First-principles data

BaGa2B2S7 (space group R32) by TM => calculated VBM–CBM gap 1.97 eV
YMg2Ga3 (space group P-3m1) by r2SCAN meta-GGA => principal component of the electric field gradient at the yttrium site -1.86 ×10²¹ V/m², quadrupole asymmetry parameter for yttrium 0.00, principal component of the electric field gradient at the magnesium site 0.75 ×10²¹ V/m², quadrupole asymmetry parameter for magnesium 0.00, magnitude of the Mg quadrupole coupling constant 3.59 MHz, highest Mg NQR frequency 1.08 MHz
Ba3W2O9 (space group R-3c), tantalum substituting for tungsten by r2SCAN with HSE06 band edges => zero-phonon line for electron capture in charge state 0 3.76 eV, structural relaxation energy after a defect of charge 0 captures an electron 1.31 eV, average phonon energy ⟨ħω⟩ for electron trapping at a defect of charge 0 52 meV, lower bound on the electron–phonon coupling strength (Huang–Rhys S) for electron capture at defect charge 0 25.1, classical energy barrier to non-radiative electron capture by the defect in charge state 0 1.15 eV, emission maximum assuming radiative electron capture by a center of charge 0 2.46 eV
Ca4TeSe3 (space group P2/c) by r2SCAN and r2SCAN+rVV10 => electronic part of the relative permittivity (εel) 5.35, ε_ionic 5.94, refractive index 2.31, birefringence 0.003, reflectance in the transparent region below the gap 0.157, electronic polarizability volume 30.9 Å³ per formula unit
PbAl2O4(100) (space group Ama2), AlO-terminated, with O beneath, from the bulk band edges by HSE06 hybrid DFT => surface ionization potential (IP) 7.78 eV
amorphous As33Ge32Se35 by r2SCAN+rVV10 (remark: a learned potential made the glass) => ρ 4.71 g/cm³
V3Al2C (space group P4132), (111) surface, ending in V3C3 over 3 V and, on the other side, ending in 3 V over 3 Al by r2SCAN meta-GGA => mean surface energy γ 2.54 J/m², mean tensile surface stress τ (in-plane average) 0.6 N/m
ordered GaSb0.75As0.25 (space group P-43m) by r2SCAN+rVV10 => principal component of the electric field gradient at the gallium site 0.84 ×10²¹ V/m², quadrupole asymmetry parameter for gallium 0.00, magnitude of the Ga quadrupole coupling constant 3.49 MHz, highest Ga NQR frequency 1.74 MHz, principal component of the electric field gradient at the antimony site -2.65 ×10²¹ V/m², quadrupole asymmetry parameter for antimony 0.00
Mg4VRh5 (space group P4/mmm) by r2SCAN meta-GGA => interband part of Im ε(ω) at a photon energy of 0.5 eV 90, interband part of Im ε(ω) at a photon energy of 0.75 eV 55, interband part of Im ε(ω) at a photon energy of 1 eV 35, interband part of Im ε(ω) at a photon energy of 1.25 eV 33, interband part of Im ε(ω) at a photon energy of 1.5 eV 21, interband part of Im ε(ω) at a photon energy of 2 eV 18
CsPb2InBr8 (space group P-1) by r2SCAN+rVV10 => heat of formation -1.21 eV atom⁻¹
Sr2Zn3Ga4Al (space group P-4m2) by r2SCAN meta-GGA => Sr 4d projected DOS at the Fermi level (states/eV per Sr atom) 0.34, Zn 3d projected DOS at the Fermi level (states/eV per Zn atom) 0.013, Ga 4s projected DOS at the Fermi level (states/eV per Ga atom) 0.034, Ga 4p projected DOS at the Fermi level (states/eV per Ga atom) 0.42, Al 3p projected DOS at the Fermi level (states/eV per Al atom) 0.14
Pr3Si2O7Cl3 (space group P21) by r2SCAN meta-GGA => nb 1.873
Hg2Co2SF6 (space group Fd-3m) by r2SCAN+U => average atomic basin volume of mercury from Bader analysis 19.2 Å3, average atomic basin volume of cobalt from Bader analysis 9.5 Å3, average atomic basin volume of sulfur from Bader analysis 19.8 Å3, average atomic basin volume of fluorine from Bader analysis 13.5 Å3
Tl3NpBr2F6 (space group P-3m1) by r2SCAN meta-GGA => VB effective density of states at 300 K 8.4e+18 per cm³, VB1–VB2 splitting in the spin channel of the VBM 0.78 eV, ΔE to VB top of opposite spin 0.01 eV
BaMnSn2Se4 (space group Cmcm) by r2SCAN+rVV10 => bandgap pressure coefficient αP -88.9 meV/GPa, calculated band gap volume deformation potential 4.21 eV, calculated aV (lowest direct gap) 4.21 eV, d(log moment)/d(log volume) 0.11, hydrostatic bulk modulus 47.4 GPa
LiAlTe2 (space group I-42d), lithium vacancy defect by HSE06 hybrid DFT (remark: further charges may be stable) => transition level ε(+/0) measured from the VBM 0.00 eV, transition level ε(+/0) measured down from the CBM 3.08 eV, transition level ε(0/-) measured from the VBM 0.38 eV, transition level ε(0/-) measured down from the CBM 2.70 eV
CdC2O4 (space group P21/c) by HSE06 hybrid DFT => calculated Eg^dir 5.21 eV, calculated fundamental gap including spin–orbit effects 5.12 eV
TlSbTe2 (space group R-3m), 300 K by r2SCAN+rVV10 => median phonon MFP for thermal transport 8.4 nm, median speed of heat-carrying phonons 1.6 km s⁻¹, median lifetime of the phonons responsible for heat conduction 5.4 ps
KF·2H2O (space group Pmc21) by r2SCAN+rVV10 => DOS effective mass m*_DOS (holes) 7.1 m₀, VB effective density of states at 300 K 4.7e+20 per cm³, energy spacing of the two uppermost valence bands 0.11 eV
Nb6VW (space group Amm2) by r2SCAN meta-GGA => Nb 4d projected DOS at the Fermi level (states/eV per Nb atom) 0.83, V 3d projected DOS at the Fermi level (states/eV per V atom) 0.98, W 5d projected DOS at the Fermi level (states/eV per W atom) 0.62
Tl3UTe4 (space group P2/c) by r2SCAN+rVV10 => energy above the convex hull 39 meV per atom, cohesive energy 3.44 eV atom⁻¹, mass density 7.87 g/cm³, E_form (SOC) -0.528 eV atom⁻¹
La8IrGe2 (space group C2/m) by r2SCAN meta-GGA => worst-axis ρ0λ 83.3 ×10⁻¹⁶ Ω m²
Ti2Pd3Cu3 (space group R32) by r2SCAN meta-GGA => worst-axis ρ0λ 16.6 ×10⁻¹⁶ Ω m²
C4H4MnN8O2 (space group P21/c) by r2SCAN+rVV10 => elastic shear modulus 7.9 GPa, elastic modulus 21.4 GPa, Poisson ratio 0.36, mass density 2.11 g/cm³, hydrostatic bulk modulus 22.6 GPa, universal anisotropy factor AU 4.8
NaSc3(H2PO3)6(HPO3)2 (space group P-1) by r2SCAN meta-GGA => mean atomic volume 11.5 A^3/atom
La2Zr2O7(110) on SrO(100) by r2SCAN+rVV10 => work of separation per unit area 1.12 J/m², minimum interfacial distance 2.10 angstrom, interface dipole Δ 1.10 eV
CaZrGeO5 (space group P-1), thulium substituting for calcium, growth conditions most conducive to defect formation by r2SCAN with HSE06 band edges (remark: further charges may be stable) => E_f(q = +1, EF = E_VBM) -2.61 eV, E_f(q = -1, EF = E_VBM) 6.87 eV
BaPd2Ag3 (space group P6/mmm) by r2SCAN meta-GGA => λ_dip (reflectance) 460 nm, reflectance at the dip 42 %
SrRh5P3 (space group Cmcm) by r2SCAN meta-GGA => lightness (L*) 78, CIELAB a* (+ red, − green) -1, CIE b* 3, CIELAB chroma 3
K2PdO3 (space group P63/mcm) by r2SCAN meta-GGA => energy above the convex hull 0.0 meV per atom, cohesive energy 3.52 eV atom⁻¹, mass density 4.41 g/cm³ [measured: K2PdO3 (orthorhombic): density = 3.6 g/cm³ (single crystal, X-ray density, X-ray diffraction)]
Ba3Al4O9 (space group P-1), electrons by r2SCAN + SOC => thermoelectric power at 900 K and a carrier density of 1e+18 cm⁻³ -536 μV K⁻¹, thermoelectric power at 900 K and a carrier density of 1e+19 cm⁻³ -340 μV K⁻¹, thermoelectric power at 900 K and a carrier density of 1e+20 cm⁻³ -157 μV K⁻¹
KAcCu2H6 (space group C2/c) by r2SCAN meta-GGA => heat of formation -0.32 eV atom⁻¹